DFT results

| crystal | space group | functional | result |
|---|---|---|---|
| AlCuNi | P3m1, #156 | PBE | cell volume V 37.60 Å³; number of formula units Z 1 |
| Mo₄SeTe₇ | P3m1, #156 | rev-vdW-DF2 | cell volume 296.4 Å³; number of formula units Z 1 |
| Hf₅CP₃N | Cm, #8 | r²SCAN | cell volume V (20 atoms) 314.4 Å³ |
| PbGe3C2 | P3m1 | PBEsol | volume of the unit cell (6 atoms) 106.1 Å³ |
| NiFeTi₂ | Fm-3m, #225 | r²SCAN | unit cell volume (16 atoms) 213.6 Å³ |
| Ta2CrN3 | P-62m | PBEsol | cell volume V 63.72 Å³; number of atoms in the cell 6 |
| Sb₄Te₃Se₃ | Cm, #8 | r2SCAN+rVV10 | cell volume V 601.8 Å³; number of formula units Z 2 |
| RuW₅V₆ | Immm, #71 | r²SCAN | cell volume V (24 atoms) 341.5 Å³ |
| In₄Au₂Sb | I4mm, #107 | PET-OMAD-S (machine-learned potential) | unit-cell volume 317.8 Å³; number of formula units Z 2 |
| AgIn2 | Fm-3m | PET-OMAD-S (machine-learned potential) | volume of the unit cell 281.0 Å³; number of atoms in the cell 12 |
| NiSi₂ (nickel disilicide) | Fm-3m, #225 | PBE | conventional cell volume (Z = 4) 161.3 Å³; volume per atom 13.44 Å³ |
| AlB₅Sb₆ | Pm, #6 | vdW-DF-C09 | volume of the unit cell (Z = 1) 241.9 Å³ |
| Al₄Ga₄P₅As₃ | Pmm2, #25 | PBEsol+D3(BJ) | unit cell volume 334.6 Å³; number of formula units Z 1 |
| BiBr₃ (bismuth(III) bromide) | C2/m, #12 | r2SCAN+D3(BJ) | volume of the conventional unit cell (16 atoms) 571.0 Å³ |
| ZnNiCoSc₃ | I4/mmm, #139 | N12 | unit cell volume (Z = 4) 384.0 Å³ |
| SnSiGe2 | P-4m2 | GFN1-xTB (tight binding) | volume of the unit cell 101.0 Å³; number of formula units Z 1; volume per atom 25.24 Å³ |
| Al₂InP₂As | P3m1, #156 | PBEsol | volume of the conventional unit cell 136.9 Å³; number of formula units Z 1 |
| MnFeCo6 | Amm2 | r2SCAN+rVV10 | unit cell volume (Z = 2) 180.0 Å³; volume per atom 11.25 Å³ |
| C₇H₃F₂P | P2₁/m, #11 | r2SCAN+D3(BJ) | unit-cell volume 338.3 Å³; number of formula units Z 2 |
| MnHf₂Si₂ | P4/mbm, #127 | r²SCAN | volume of the unit cell 163.4 Å³; number of atoms in the cell 10; volume per atom 16.34 Å³ |
| BiCd₂PO₆ | Cmc2₁, #36 | SevenNet-0+D3(BJ) (machine-learned potential) | unit cell volume (40 atoms) 544.4 Å³ |
| MgCa2Pt2 | Immm | PBEsol | conventional cell volume (10 atoms) 215.1 Å³ |
| ScTaO₄ (scandium orthotantalate) | P2₁, #4 | SevenNet-0 (machine-learned potential) | unit cell volume (Z = 2) 133.9 Å³ |
| Ni₆WTi | P4/mmm, #123 | r²SCAN | volume of the unit cell (Z = 1) 92.24 Å³ |
| CaSO₄ (anhydrous calcium sulfate) | F-43m, #216 | r²SCAN | unit cell volume (24 atoms) 610.1 Å³ |
| TiNbSr₂O₆ | P4/mmm, #123 | optB88-vdW | unit-cell volume 127.8 Å³; number of formula units Z 1 |
| TiPt | P2₁3, #198 | PET-OMAD-S (machine-learned potential) | conventional cell volume 124.8 Å³; number of atoms in the cell 8 |
| AlTe (aluminium monotelluride) | R-3m, #166 | vdW-DF-cx | unit cell volume (hexagonal axes, Z = 6) 370.4 Å³; volume per atom 30.87 Å³ |
| chalcopyrite magnesium silicon arsenide | - | SevenNet-l3i5+D3(BJ) (machine-learned potential) | unit-cell volume (Z = 4) 370.1 Å³; volume per atom 23.13 Å³ |
| Ni₃Sr₂Te₂O₁₂ | R3, #146 | r²SCAN | conventional cell volume (hexagonal axes) 761.5 Å³; number of formula units Z 3 |
| VCs₂O₃ | Cmcm, #63 | r2SCAN+U+rVV10 | unit cell volume 454.3 Å³; number of atoms in the cell 24 |
| RbPuVCl6 | P-31c | r2SCAN+U+rVV10 | conventional cell volume 562.7 Å³; number of atoms in the cell 18 |